Simulation summary

tetragonal Th2AlH4 (space group I4/mcm, No. 140) by DFT (r2SCAN) -> field gradient Vzz (Th) -13.8 ×10²¹ V/m², field gradient's asymmetry (Th) 0.43, quadrupole coupling size (Th) 1039 MHz, highest NQR line (Th) 301 MHz, field gradient Vzz (Al) 2.50 ×10²¹ V/m², field gradient's asymmetry (Al) 0.00
orthorhombic TlGdAgTe3 (space group Cmcm, No. 63) by r²SCAN+rVV10 -> field gradient Vzz (Tl) -3.33 ×10²¹ V/m², field gradient's asymmetry (Tl) 0.54, field gradient Vzz (Ag) -3.94 ×10²¹ V/m², field gradient's asymmetry (Ag) 0.75, field gradient Vzz (Gd) 5.59 ×10²¹ V/m², field gradient's asymmetry (Gd) 0.58